Computed values

PBE0 gives Li<sub>2</sub>In<sub>2</sub>GeS<sub>6</sub> (Cc, no. 9) a computed E<sub>gap</sub> of 3.87 eV. In experiments on it, the band gap is 3.45 eV.